Calculated properties

Within r²SCAN, CaAg2HfO4 in Pbcn is found to have a unit cell volume (Z = 4) of 489.0 Å³ and a volume per atom of 15.28 Å³. In4SbTe3S in Cm, No. 8 was studied in r²SCAN, where its unit cell volume (18 atoms) equals 529.0 Å³.